First-principles data

With r²SCAN with spin–orbit coupling, we obtain for IrNi₄Hf [#216] a spin magnetisation of 0.26 T.
Calculations on KGdP4O12 [C2/c] with r²SCAN with spin–orbit coupling yield a spin magnetisation of 0.34 T.
With r²SCAN with spin–orbit coupling, we obtain for Ru₂CrV₅ [#139] a spin magnetisation of 0.07 T.
Calculations on FeNiRh [I4mm] with r²SCAN with spin–orbit coupling yield a spin magnetisation of 1.55 T.
Calculations on Sc2Co21B6 [Fm-3m] with r²SCAN with spin–orbit coupling yield a spin magnetisation of 1.16 T.
Calculations on Rh₂RuNi [#123] with r²SCAN with spin–orbit coupling yield a spin magnetisation of 0.27 T.
Calculations on MnCs₂Se₃ [#63] with r²SCAN with spin–orbit coupling yield a spin magnetisation of 0.18 T.
Calculations on Ag6CuF8 [C2/m] with r²SCAN with spin–orbit coupling yield a spin magnetisation of 0.05 T.